First-principles data

formula	symmetry	method	unit-cell volume (12 atoms) [Å³]
Rh-Ni-Ga compound Rh3NiGa2	No. 65	r²SCAN	157.9